{"formula": "monoclinic F4HKOTe", "sg": "P21, No. 4", "xc": "hybrid DFT (HSE06)", "optical dielectric constant": 2.20, "refractive index": 1.48, "double refraction": 0.061, "reflectance R (hν < Eg)": 0.038, "αel [Å³ per formula unit]": 8.40}
{"formula": "Na2PtS2", "sg": "Cmc21", "xc": "DFT (r2SCAN)", "C11 [GPa]": 155, "C12 [GPa]": 27.3, "C13 [GPa]": 25.6, "C22 [GPa]": 57.4, "C23 [GPa]": 32.9, "C33 [GPa]": 54.4}
{"formula": "Na3B3O4(OH)4", "sg": "Cc", "xc": "DFT (r2SCAN)", "εs": 6.7}
{"formula": "CaP4", "sg": "P21/c", "xc": "DFT (r2SCAN)", "C44 [GPa]": 36.9, "C55 [GPa]": 24.4, "C66 [GPa]": 30.4, "C15 [GPa]": -4.6, "C25 [GPa]": -0.6, "C35 [GPa]": -14.4}
{"formula": "trigonal B9Bi2S9", "sg": "P-3m1, No. 164", "case": "no spin", "xc": "r2SCAN+rVV10", "modulus of rigidity (G) [GPa]": 26.5, "modulus of elasticity in tension [GPa]": 66.2}
{"formula": "tetragonal IrK3O4", "sg": "I4/mmm, No. 139", "xc": "DFT (r2SCAN)", "electric field gradient Vzz at O [×10²¹ V/m²]": -2.35, "magnitude of e²qQ/h at the O site [MHz]": 1.45, "highest O NQR frequency [MHz]": 0.436}
{"formula": "triclinic Al2CrS4", "sg": "P-1, No. 2", "xc": "DFT (r2SCAN)", "highest lattice vibrational frequency [cm-1]": 477, "ωLO,max at Γ [cm-1]": 471, "mean phonon frequency [cm-1]": 253, "Debye temperature from the mean phonon frequency [K]": 485, "largest phonon band gap [cm-1]": 0, "ZPE [meV atom⁻¹]": 47.0}
{"formula": "Be3Al2Si6O18 beryl", "xc": "rVV10", "shear modulus (isotropic average) [GPa]": 71.7, "polycrystalline elastic modulus E [GPa]": 188, "Poisson's ratio of a randomly oriented polycrystal": 0.314, "second-order elastic constant C11 [GPa]": 286, "second-order elastic constant C12 [GPa]": 121, "second-order elastic constant C13 [GPa]": 113, "lab value": "shear modulus = 79.2 GPa (beryl, 298 K, isotropic average), Poisson's ratio = 0.309 (beryl, single crystal, 298 K, sample of density 2.698 g/cm3, Hill average from single-crystal elastic constants, ultrasonic pulse), C11 = 308.5 GPa (hexagonal, single crystal, 298 K), C12 = 128.9 GPa (hexagonal, single crystal, 298 K), C13 = 118.5 GPa (hexagonal, single crystal, 298 K)"}
{"formula": "orthorhombic PdY3Zn3", "sg": "Imm2, No. 44", "xc": "DFT (r2SCAN)", "plasma frequency [eV]": 3.14, "vF,rms [×10⁵ m/s]": 3.30, "resistivity–mean free path product (ρλ) [×10⁻¹⁶ Ω m²]": 17.9, "minimum plasma energy ħω_p [eV]": 2.01, "largest intraband plasma frequency [eV]": 3.85, "ρλ product along the best axis [×10⁻¹⁶ Ω m²]": 12.9}
{"formula": "orthorhombic Ag2BaCrS4", "sg": "I222, No. 23", "xc": "DFT (r2SCAN)", "distance to the convex hull [meV atom⁻¹]": 73, "cohesive energy [eV/atom]": 3.84, "crystal density [g cm⁻³]": 4.72}
{"formula": "trigonal Al3Ga4InSe8", "sg": "P3m1, No. 156", "case": "point defect Si_Al (site 1 of 3), 1 in 12", "xc": "HISS", "computed E_LUMO − E_HOMO [eV]": 0.000}
{"formula": "tetragonal AgLaOTe", "sg": "P4/nmm, No. 129", "xc": "DFT (r2SCAN)", "bulk modulus [GPa]": 67}
{"formula": "rhombohedral Cl6InKTl2", "sg": "R-3, No. 148", "xc": "r2SCAN+rVV10", "shortest In–Cl bond length [Å]": 2.52, "shortest K–Cl bond length [Å]": 3.02, "shortest Tl–Cl bond length [Å]": 3.21}
{"formula": "cubic PbS4Zn3", "sg": "Pm-3m, No. 221", "xc": "DFT (r2SCAN)", "computed band gap [eV]": 0.00}
{"formula": "tetragonal Pt12Sn3V", "sg": "P4/mmm, No. 123", "xc": "DFT (r2SCAN)", "E_f [eV/atom]": -0.42}
{"formula": "triclinic Co2Sn13", "sg": "P-1, No. 2", "xc": "DFT (r2SCAN)", "C45 [GPa]": 1.5, "C46 [GPa]": 5.0, "C56 [GPa]": 0.8}
{"formula": "tetragonal ordered Ta0.5Nb0.5Rh3", "sg": "P4/mmm, No. 123", "xc": "HSE12", "computed band gap [eV]": 0.00}
{"formula": "MgGeN2", "sg": "I-42d", "case": "at 600 K", "xc": "DFT (r2SCAN)", "median free path of the heat carriers [nm]": 62, "median speed of heat-carrying phonons [km/s]": 4.5, "median phonon lifetime (heat-carrying modes) [ps]": 13}
{"formula": "trigonal MnO6PbW", "sg": "P312, No. 149", "case": "spins 90° spiral", "xc": "DFT (PBEsol)", "mean NN distance [Å]": 1.966}
{"formula": "orthorhombic ClF3Tc", "sg": "Cmmm, No. 65", "xc": "r2SCAN+rVV10", "distance to the convex hull [meV atom⁻¹]": 96, "cohesive energy [eV/atom]": 4.08, "crystal density [g cm⁻³]": 3.92}
{"formula": "tetragonal AgCu", "sg": "P4/mmm, No. 123", "xc": "PET-OMAD-S (machine-learned potential)", "remark": "without LO-TO splitting", "ω_max(Γ) [cm-1]": 209}
{"formula": "orthorhombic CoIrMn6", "sg": "Amm2, No. 38", "xc": "DFT (r2SCAN)", "crystal density [g cm⁻³]": 8.87}
{"formula": "orthorhombic CaZn2", "sg": "Imma, No. 74", "xc": "DFT (r2SCAN)", "computed band gap [eV]": 0.00}
{"formula": "hexagonal GaN(10-10)/SiC(111)B [F-43m] heterojunction", "xc": "r2SCAN+rVV10 with HSE06 band edges", "remark": "this method missed its lab check", "valence band offset Ev(GaN) − Ev(SiC) [eV]": -0.83, "conduction band offset Ec(GaN) − Ec(SiC) [eV]": 0.14, "lab value": "the interface of GaN with SiC: valence band offset = 0.48 eV (in size, (0001) face, type II, capacitance-voltage); the interface of SiC with GaN: conduction band offset = 0.62 eV (in size, on 6H-SiC, type-II)"}
{"formula": "(110) Heusler Fe2GaTi surface", "xc": "DFT (r2SCAN)", "vacuum work function [eV]": 4.35}
{"formula": "triclinic BrCl4U", "sg": "P-1, No. 2", "xc": "r2SCAN+rVV10 shifted to the HSE06 gap", "computed absorption onset energy minus bandgap [eV]": 0.52, "direct absorption edge (α = 10 μm⁻¹) [eV]": 3.57, "optical absorption coefficient for vertical transitions at a wavelength of 589 nm [per μm]": 0.00, "ideal solar cell efficiency for a 0.5 μm thick absorber with direct absorption only [%]": 3.3}
{"formula": "Sr3Pd7Au2", "sg": "R-3m", "xc": "DFT (r2SCAN)", "E_f [eV/atom]": -0.61}
{"formula": "cubic Ba2MgO6Se", "sg": "Fm-3m, No. 225", "case": "at 300 K", "xc": "DFT (r2SCAN)", "50% thermal conductivity accumulation frequency [cm-1]": 71, "90% thermal conductivity accumulation frequency [cm-1]": 145}
{"formula": "hexagonal Ir2K3MgO9", "sg": "P63/mmc, No. 194", "xc": "DFT (r2SCAN)", "absolute value of the spin moment μS at the Ir site (SOC included) [μB]": 0.65}
{"formula": "(10-10) rhombohedral Ca4Mg3 surface", "sg": "R-3, No. 148", "case": "8.6 Å film", "xc": "hybrid DFT (HSE06)", "N(E) within ~0.2 eV of EF [states/eV per atom]": 0.710}
{"formula": "monoclinic S2Si2Te", "sg": "Cc, No. 9", "xc": "r2SCAN+rVV10", "largest eigenvalue of κ_lat (r2SCAN, phonon BTE, T = 300 K) [W/(m·K)]": 1.22}
{"formula": "tetragonal Al5RhY", "sg": "P4/mmm, No. 123", "xc": "DFT (r2SCAN)", "reflectance at a wavelength of 450 nm [%]": 50, "reflectance at a wavelength of 550 nm [%]": 53, "reflectance at a wavelength of 633 nm [%]": 54, "reflectance at a wavelength of 650 nm [%]": 54}